Simulation summary

crystal, space group, case, theory, remark, result
La7Co2In3, Cmmm, -, DFT-r2SCAN, -, magnetic moment 0.00 μB per atom
Si2SO3, C2, "ordering with C2 symmetry, 54% of pairs unlike", DFT-HSE06, -, volume 17.0 Å³ per atom
Cd4Be3Si3O12Se, P-43n, -, DFT-r2SCAN, -, mean Bader charge (Cd) 1.23 e; mean Bader charge (Be) 1.77 e; mean Bader charge (Si) 3.32 e; mean Bader charge (O) -1.62 e; mean Bader charge (Se) -0.79 e
EuPdF6, R-3, -, r2SCAN shifted to the HSE06 gap, -, refractive index at 589 nm (across c) 2.77; refractive index at 589 nm (along c) 3.07
Na4Pd2O, Pmma, -, DFT-r2SCAN, -, bulk modulus 39 GPa
α-alumina, -, complex formed by a Cu interstitial defect and a La dopant on an Al site (Cu_i–La_Al), DFT-r2SCAN, the host may rearrange around La_Al–Cu_i(-1), metastable transition level above valence band (0/-1) 5.91 eV
LiCuF3, Cc, -, r2SCAN+U, -, magnetic moment 0.00 μB per atom
SrMg2Au4, I4/mmm, -, DFT-r2SCAN, -, formation energy -0.67 eV per atom